Computed values

Calculations on amorphous C71Si29 at 2.052 g/cm³ with r2SCAN+rVV10 (remark: a learned potential made the glass) yield a Young modulus of 147.644 GPa, an average number of nearest neighbors per atom of 3.280, an average bond length d_avg of 1.750 angstrom, a formation energy E_f of 0.574 eV per atom and a pressure P of -4.284 GPa.
With r2SCAN+rVV10, we obtain for amorphous boron-carbon (39 at.% B and 61 at.% C, mass density 2.455 g cm⁻³) (remark: a learned potential made the glass) a Young modulus of 314.315 GPa, an average number of nearest neighbors per atom of 3.700, an average bond length d_avg of 1.574 angstrom, a formation energy E_f of 0.431 eV per atom and a pressure P of 3.001 GPa.
Calculations on amorphous SiC₀.₃₁₄N₀.₁₁₄ (mass density 2.622 g cm⁻³) with r2SCAN+rVV10 (remark: a learned potential made the glass) yield a Young modulus of 176.794 GPa, an average bond length d_avg of 2.094 angstrom, a formation energy E_f of 0.067 eV per atom and a pressure P of -2.315 GPa.
With r2SCAN, we obtain for intermetallic Sr₂Zn₃Ga₅ (P4̄m2) a Young modulus of 76.8 GPa, a Poisson's ratio of 0.28, a ρ_calc of 5.87 g/cm³ and a bulk modulus of elasticity of 58.2 GPa.